{"compound": "zinc-blende InP", "system": "strontium atom occupying an indium lattice site (Sr_In)", "method": "DD-RSH-CAM", "transition level ε(0/1+) measured from the VBM [eV]": 0.39, "transition level ε(0/1+) measured down from the CBM [eV]": 1.06, "transition level ε(1-/0) measured from the VBM [eV]": 0.47, "transition level ε(1-/0) measured down from the CBM [eV]": 0.99}
{"compound": "Zn5Se4S", "space_group": "R3m", "system": "F on Se's site, site 3a at 0 0 0.15", "method": "HSE06", "transition level ε(1-/1+) measured from the VBM [eV]": 2.04, "transition level ε(1-/1+) measured down from the CBM [eV]": 0.42}
{"compound": "sapphire (Al2O3)", "system": "vacancy–yttrium complex (V_Al–Y_Al)", "method": "PBE0", "remark": "the host may rearrange around Y_Al–v_Al(+3); Y_Al–v_Al(+2) can rearrange into a lower defect; the host may rearrange around Y_Al–v_Al(+2); Y_Al–v_Al can rearrange into a lower defect", "transition level ε(2+/3+) measured from the VBM [eV]": 0.46}
{"compound": "orthorhombic O4SrY2", "space_group": "Cmcm", "system": "yttrium vacancy (V_Y)", "method": "HSE06", "transition level ε(3-/2-) measured from the VBM [eV]": 1.63, "transition level ε(3-/2-) measured down from the CBM [eV]": 3.07}
{"compound": "tetragonal Be4SeTe3", "space_group": "P-4m2", "system": "iodine atom occupying a tellurium lattice site (I_Te), site 2f at 0.5 0.5 0.26", "method": "HSE06", "transition level ε(1-/1+) measured from the VBM [eV]": 2.26, "transition level ε(1-/1+) measured down from the CBM [eV]": 0.36}
{"compound": "monoclinic HfO2", "space_group": "P21/c", "system": "F on O's site next to S on O's site", "method": "HSE06", "remark": "F_O–S_O(+5) may not be converged; a level of F_O–S_O may be missing", "transition level ε(3+/5+) measured from the VBM [eV]": 1.23, "transition level ε(3+/5+) measured down from the CBM [eV]": 4.46}
{"compound": "SiNO glass (atomic ratio Si:N:O = 40:40:20)", "system": "indium atom occupying a silicon site (In_Si), mean over sites", "method": "r²SCAN", "remark": "the same calculation in HSE06 failed its lab check in oxides; a learned potential made the glass", "transition level ε(1-/0) measured from the VBM [eV]": 0.31, "transition level ε(2-/1-) measured from the VBM [eV]": 3.62}
{"compound": "monoclinic Mg2O7Te2", "space_group": "Cm", "system": "fluorine atom occupying an oxygen lattice site (F_O), site 4b at 0.39 0.19 0.68", "method": "r²SCAN with HSE06 band edges", "transition level ε(1-/1+) measured from the VBM [eV]": 2.34, "transition level ε(1-/1+) measured down from the CBM [eV]": 2.15}
{"compound": "cubic BaF2", "space_group": "Fm-3m", "system": "Ba vacancy", "method": "r²SCAN with HSE06 band edges", "remark": "further charges may be stable", "transition level ε(2-/1-) measured from the VBM [eV]": 2.99, "transition level ε(2-/1-) measured down from the CBM [eV]": 5.78}
{"compound": "LiCuO", "space_group": "I4/mmm", "system": "N on O's site", "method": "HSE06", "transition level ε(1-/0) measured from the VBM [eV]": 1.00, "transition level ε(1-/0) measured down from the CBM [eV]": 1.29}
{"compound": "orthorhombic N6OP4", "space_group": "Pnnm", "system": "chlorine atom occupying an oxygen lattice site (Cl_O)", "method": "HSE06", "transition level ε(0/1+) measured from the VBM [eV]": 2.77, "transition level ε(0/1+) measured down from the CBM [eV]": 3.24, "transition level ε(1-/0) measured from the VBM [eV]": 2.81, "transition level ε(1-/0) measured down from the CBM [eV]": 3.21}
{"compound": "rhombohedral BiSb3Te6", "space_group": "R-3m", "system": "bismuth interstitial (Bi_i)", "method": "HSE06", "transition level ε(2+/3+) measured from the VBM [eV]": 0.52, "transition level ε(2+/3+) measured down from the CBM [eV]": 0.00}
{"compound": "trigonal Mg2O3Zn", "space_group": "P-3m1", "system": "oxygen interstitial (O_i)", "method": "HSE06", "transition level ε(0/1+) measured from the VBM [eV]": 0.30, "transition level ε(0/1+) measured down from the CBM [eV]": 4.67, "transition level ε(2-/0) measured from the VBM [eV]": 4.06, "transition level ε(2-/0) measured down from the CBM [eV]": 0.90}
{"compound": "α-quartz SiO2", "space_group": "P3221", "system": "S on O's site next to Zr on Si's site", "method": "r²SCAN", "remark": "S_O–Zr_Si(+3) may not be converged; the host may rearrange around S_O–Zr_Si(+2)", "transition level ε(2+/3+) measured from the VBM [eV]": -0.28}
{"compound": "cubic AuCa2Sb", "space_group": "Fm-3m", "system": "selenium atom occupying an antimony lattice site (Se_Sb)", "method": "DD-RSH-CAM", "transition level ε(0/1+) measured from the VBM [eV]": 0.18, "transition level ε(0/1+) measured down from the CBM [eV]": 0.00}
{"compound": "rhombohedral BCl2KO3Zn2", "space_group": "R32", "system": "boron vacancy (V_B)", "method": "HSE06", "transition level ε(1+/2+) measured from the VBM [eV]": 0.71, "transition level ε(1+/2+) measured down from the CBM [eV]": 4.88, "transition level ε(0/1+) measured from the VBM [eV]": 2.34, "transition level ε(0/1+) measured down from the CBM [eV]": 3.24, "transition level ε(1-/0) measured from the VBM [eV]": 2.41, "transition level ε(1-/0) measured down from the CBM [eV]": 3.18}